Simulation summary

Crystal, Symmetry, Functional, Result
Fe2F7, Imma, PBE, unit cell volume (Z = 4) 576.7 Å³; volume per atom 16.02 Å³
Na3Cu3P2Se7S, P1, r2SCAN, volume of the conventional unit cell (Z = 1) 370.6 Å³
NaP3O8, C2/m, LDA, cell volume 244.9 Å³; number of atoms in the cell 24
Mg3GeS4, I-42m, PBEsol, cell volume (16 atoms) 379.6 Å³; volume per atom 23.72 Å³
Sr2TiSnO6, I4/m, MACE-MPA-0 (machine-learned potential), unit cell volume 258.4 Å³; number of formula units Z 2
BaAu2Bi2, P2_1/m, PBE, cell volume 296.8 Å³; number of formula units Z 2; volume per atom 29.68 Å³
In4GaAs3Sb2, R3m, PET-OMAD-S (machine-learned potential), unit cell volume (hexagonal axes) 889.7 Å³; number of formula units Z 3
CoGe2, Cmce, PBEsol, conventional cell volume 337.7 Å³; number of formula units Z 8
Zn3Al24O40, Cm, r2SCAN, unit-cell volume (134 atoms) 1258 Å³
Ca3MnNiO6, R-3c, PBE+U, conventional cell volume (hexagonal axes) 780.1 Å³; number of formula units Z 6
MgAg2, C2/c, N12, volume of the conventional unit cell (12 atoms) 210.0 Å³
In6Ga2Sn, C2/m, r2SCAN, unit cell volume (18 atoms) 454.0 Å³
Zn4ScTe6, P-3m1, r2SCAN, conventional cell volume (11 atoms) 320.9 Å³
NdTcSi, Pnma, r2SCAN, unit cell volume (Z = 4) 230.8 Å³
Ca2ScNpN4, P2/m, r2SCAN, conventional cell volume (8 atoms) 111.0 Å³
Mg2Hg2SeTe3, Pm, LDA, unit cell volume (8 atoms) 254.7 Å³
CrAu14Sb, Amm2, r2SCAN, unit-cell volume (Z = 2) 571.2 Å³
HgGeF6, R-3, r2SCAN+rVV10, unit cell volume (hexagonal axes) 308.6 Å³; number of formula units Z 3
Au7Cu, I4/mmm, EAM (force field), conventional cell volume 261.6 Å³; number of atoms in the cell 16; volume per atom 16.35 Å³
MgGaS2Cl, P-3m1, r2SCAN+rVV10, unit-cell volume 211.3 Å³; number of atoms in the cell 10; volume per atom 21.13 Å³
Sn2HfZrO6, R3m, PBEsol, cell volume V (hexagonal axes) 427.2 Å³; number of atoms in the cell 30; volume per atom 14.24 Å³
GaB2, P6/mmm, r2SCAN+rVV10, unit cell volume 27.90 Å³; number of atoms in the cell 3
Pt2CuAl2, P3m1, LDA, volume of the conventional unit cell 75.89 Å³; number of atoms in the cell 5
AgGaGeSe4, I-4, r2SCAN+D3(BJ)-ATM, cell volume V 349.7 Å³; number of atoms in the cell 14; volume per atom 24.98 Å³